| formula | symmetry | system | method | remark | result |
|---|---|---|---|---|---|
| Ba$_2$OBr$_2$ | Ibam, #72 | electron transport | HSE06+SOC | - | thermopower S with 1e+18 carriers/cm³ at 900 K -581 μV K⁻¹; thermopower S with 1e+19 carriers/cm³ at 900 K -384 μV K⁻¹; thermopower S with 1e+20 carriers/cm³ at 900 K -200 μV K⁻¹; thermopower S with 1e+21 carriers/cm³ at 900 K -65 μV K⁻¹ |
| Hg$_2$CdTe$_3$ | Cc, #9 | holes | HSE06+SOC | - | thermopower S with 1e+18 carriers/cm³ at 900 K -80 μV K⁻¹; thermopower S with 1e+19 carriers/cm³ at 900 K 185 μV K⁻¹; thermopower S with 1e+20 carriers/cm³ at 900 K 200 μV K⁻¹; thermopower S with 1e+21 carriers/cm³ at 900 K 73 μV K⁻¹ |
| CaCu$_2$S$_2$ | P$\bar{3}$m1, #164 | holes | r2SCAN+SOC | - | thermopower S with 1e+18 carriers/cm³ at 900 K 751 μV K⁻¹; thermopower S with 1e+19 carriers/cm³ at 900 K 553 μV K⁻¹; thermopower S with 1e+20 carriers/cm³ at 900 K 357 μV K⁻¹; thermopower S with 1e+21 carriers/cm³ at 900 K 177 μV K⁻¹ |
| zirconium tritelluride (ZrTe$_3$) | P2$_1$/m, #11 | holes | r2SCAN+SOC | The undoped crystal's own electrons and holes change the coefficient by 10 μV/K or more up to 10²¹ per cm³ at 300 K, up to 10²¹ at 600 K and up to 10²¹ at 900 K, and the second set's often at heavier doping and lower temperature too. Those values, of which some even have their sign reversed, hang on the overlap, and on giving electrons and holes the same relaxation time. r2SCAN can close a real gap. HSE06 gives these bands no gap | thermopower S with 1e+18 carriers/cm³ at 900 K -46 μV K⁻¹; thermopower S with 1e+19 carriers/cm³ at 900 K -46 μV K⁻¹; thermopower S with 1e+20 carriers/cm³ at 900 K -48 μV K⁻¹; thermopower S with 1e+21 carriers/cm³ at 900 K -60 μV K⁻¹ |
| aluminum oxychloride (AlOCl) | Pmmn, #59 | electron transport | HSE06+SOC | - | thermopower S with 1e+18 carriers/cm³ at 900 K -515 μV K⁻¹; thermopower S with 1e+19 carriers/cm³ at 900 K -319 μV K⁻¹; thermopower S with 1e+20 carriers/cm³ at 900 K -141 μV K⁻¹ |
| quartz-type boron phosphate | - | electron transport | r2SCAN+SOC | - | thermopower S with 1e+18 carriers/cm³ at 900 K -560 μV K⁻¹; thermopower S with 1e+19 carriers/cm³ at 900 K -363 μV K⁻¹; thermopower S with 1e+20 carriers/cm³ at 900 K -177 μV K⁻¹ |
| BaAgAuGeSe4 | C2 | holes | r2SCAN+SOC | The undoped crystal's own electrons and holes change the coefficient by 10 μV/K or more up to 10¹⁸ per cm³ at 600 K and up to 10¹⁹ at 900 K, and the second set's often at heavier doping and lower temperature too. Those values hang on the gap, and on giving electrons and holes the same relaxation time. r2SCAN usually makes a gap too narrow. HSE06 gives these bands a gap of 0.81 eV | thermopower S with 1e+18 carriers/cm³ at 900 K 77 μV K⁻¹; thermopower S with 1e+19 carriers/cm³ at 900 K 247 μV K⁻¹; thermopower S with 1e+20 carriers/cm³ at 900 K 151 μV K⁻¹ |
| trirutile-type magnesium bismuthate | - | electron transport | r2SCAN+SOC | The undoped crystal's own electrons and holes change the coefficient by 10 μV/K or more up to 10¹⁸ per cm³ at 300 K, up to 10¹⁹ at 600 K and up to 10¹⁹ at 900 K, and the second set's often at heavier doping and lower temperature too. Those values hang on the gap, and on giving electrons and holes the same relaxation time. r2SCAN usually makes a gap too narrow. HSE06 gives these bands a gap of 1.09 eV | thermopower S with 1e+18 carriers/cm³ at 900 K -125 μV K⁻¹; thermopower S with 1e+19 carriers/cm³ at 900 K -131 μV K⁻¹; thermopower S with 1e+20 carriers/cm³ at 900 K -90 μV K⁻¹ |
| Ba$_3$PtAl$_{10}$O$_{20}$ | C2/m, #12 | electron transport | HSE06+SOC | The electrons are so heavy that they may hop rather than move in bands, which the calculation assumes | thermopower S with 1e+18 carriers/cm³ at 900 K -801 μV K⁻¹; thermopower S with 1e+19 carriers/cm³ at 900 K -602 μV K⁻¹; thermopower S with 1e+20 carriers/cm³ at 900 K -404 μV K⁻¹; thermopower S with 1e+21 carriers/cm³ at 900 K -209 μV K⁻¹ |
| SbP$_3$O$_9$ | Cc, #9 | holes | r2SCAN+SOC | The holes are so heavy that they may hop rather than move in bands, which the calculation assumes | thermopower S with 1e+18 carriers/cm³ at 900 K 793 μV K⁻¹; thermopower S with 1e+19 carriers/cm³ at 900 K 594 μV K⁻¹; thermopower S with 1e+20 carriers/cm³ at 900 K 395 μV K⁻¹; thermopower S with 1e+21 carriers/cm³ at 900 K 191 μV K⁻¹ |
| jadeite (NaAlSi2O6) | C2/c | holes | HSE06+SOC | - | thermopower S with 1e+18 carriers/cm³ at 900 K 884 μV K⁻¹; thermopower S with 1e+19 carriers/cm³ at 900 K 686 μV K⁻¹; thermopower S with 1e+20 carriers/cm³ at 900 K 488 μV K⁻¹; thermopower S with 1e+21 carriers/cm³ at 900 K 292 μV K⁻¹ |
| Ba3Ge6O12N2 | P-3 | holes | r2SCAN+SOC | - | thermopower S with 1e+18 carriers/cm³ at 900 K 801 μV K⁻¹; thermopower S with 1e+19 carriers/cm³ at 900 K 603 μV K⁻¹; thermopower S with 1e+20 carriers/cm³ at 900 K 404 μV K⁻¹; thermopower S with 1e+21 carriers/cm³ at 900 K 206 μV K⁻¹ |
| lithium calcium silicate (Li$_2$CaSiO$_4$) | I$\bar{4}$2m, #121 | electron transport | HSE06+SOC | - | thermopower S with 1e+18 carriers/cm³ at 900 K -549 μV K⁻¹; thermopower S with 1e+19 carriers/cm³ at 900 K -352 μV K⁻¹; thermopower S with 1e+20 carriers/cm³ at 900 K -169 μV K⁻¹ |
| Bi$_3$AlO$_6$ | Cmc2$_1$, #36 | holes | r2SCAN+SOC | - | thermopower S with 1e+18 carriers/cm³ at 900 K 842 μV K⁻¹; thermopower S with 1e+19 carriers/cm³ at 900 K 644 μV K⁻¹; thermopower S with 1e+20 carriers/cm³ at 900 K 446 μV K⁻¹; thermopower S with 1e+21 carriers/cm³ at 900 K 250 μV K⁻¹ |
| Na$_2$[B(OH)$_4$]Cl | P4/nmm, #129 | electron transport | HSE06+SOC | - | thermopower S with 1e+18 carriers/cm³ at 900 K -545 μV K⁻¹; thermopower S with 1e+19 carriers/cm³ at 900 K -348 μV K⁻¹; thermopower S with 1e+20 carriers/cm³ at 900 K -165 μV K⁻¹ |
| SrPt4P6 | C2/c | holes | r2SCAN+SOC | The undoped crystal's own electrons and holes change the coefficient by 10 μV/K or more up to 10¹⁸ per cm³ at 600 K and up to 10¹⁹ at 900 K, and the second set's often at heavier doping and lower temperature too. Those values, of which some even have their sign reversed, hang on the gap, and on giving electrons and holes the same relaxation time. r2SCAN usually makes a gap too narrow. HSE06 gives these bands a gap of 0.84 eV | thermopower S with 1e+18 carriers/cm³ at 900 K -55 μV K⁻¹; thermopower S with 1e+19 carriers/cm³ at 900 K 302 μV K⁻¹; thermopower S with 1e+20 carriers/cm³ at 900 K 305 μV K⁻¹; thermopower S with 1e+21 carriers/cm³ at 900 K 127 μV K⁻¹ |